DFT results

W2VNb [Cmmm] by PBEsol+DMFT => electronic specific heat coefficient C_el/T 7.948 mJ/(mol K²)
MnEr2C4 [P-1] by r²SCAN => energy above the hull (EAH) 20 meV atom⁻¹, DOS at the Fermi level 0.25 per eV per atom, bare Sommerfeld coefficient 4.20 mJ/(mol K²), density 8.10 g/cc, total moment (4f moments not included) 0.00 μB per formula unit
PdCoTi4 [P4/mmm] by r²SCAN => energy above the hull (EAH) 9 meV atom⁻¹, cohesive energy of the solid 4.95 eV atom⁻¹, DOS at the Fermi level 0.65 per eV per atom, bare Sommerfeld coefficient 9.24 mJ/(mol K²), density 6.51 g/cc
PtIrFeV [Pmmm] by r²SCAN => energy above the hull (EAH) 11 meV atom⁻¹, cohesive energy of the solid 6.02 eV atom⁻¹, DOS at the Fermi level 0.49 per eV per atom, bare Sommerfeld coefficient 4.64 mJ/(mol K²), density 14.91 g/cc, E_form (SOC) -0.478 eV atom⁻¹
AuV2 [Fmmm] by PBEsol+DMFT => electronic specific heat coefficient C_el/T 7.956 mJ/(mol K²)
InAgSe2 [R-3m] by r²SCAN => heat capacity C_v at 50 K 53.6 J/(mol K), heat capacity C_v at 100 K 82.4 J/(mol K), heat capacity C_v at 200 K 94.8 J/(mol K), heat capacity C_v at 298 K 97.6 J/(mol K), heat capacity C_v at 600 K 99.2 J/(mol K), heat capacity C_v at 1000 K 99.6 J/(mol K)
Ag4PtPd4 [I4/mmm] by PBEsol+DMFT => electronic specific heat coefficient C_el/T 9.873 mJ/(mol K²)
Zr2RuCu [P4/mmm] by r²SCAN => energy above the hull (EAH) 52 meV atom⁻¹, cohesive energy of the solid 5.78 eV atom⁻¹, DOS at the Fermi level 0.73 per eV per atom, bare Sommerfeld coefficient 6.92 mJ/(mol K²), density 8.32 g/cc
Nb6C5O [C2/m] by r²SCAN => energy above the hull (EAH) 38 meV atom⁻¹, cohesive energy of the solid 7.53 eV atom⁻¹, DOS at the Fermi level 0.43 per eV per atom, bare Sommerfeld coefficient 12.1 mJ/(mol K²), density 7.73 g/cc
Co4Fe3Si [I4/mmm] by r²SCAN, harmonic => edge wavenumber ratio ν_high/ν_low for the first gap in the r2SCAN lattice vibration spectrum (1 in the absence of a gap) 1, phonon zero-point energy computed with the r2SCAN functional 45.2 meV atom⁻¹, r2SCAN phonon entropy S_ph(298 K) 186.4 J/(mol K)
RuFeHfGe [F-43m] by r²SCAN => heat capacity C_v at 50 K 18.4 J/(mol K), heat capacity C_v at 100 K 56.4 J/(mol K), heat capacity C_v at 200 K 85.2 J/(mol K), heat capacity C_v at 298 K 92.8 J/(mol K), heat capacity C_v at 600 K 98.0 J/(mol K), heat capacity C_v at 1000 K 99.2 J/(mol K)
AlNbZr [P63/mmc] by PBEsol+DMFT => electronic specific heat coefficient C_el/T 3.285 mJ/(mol K²)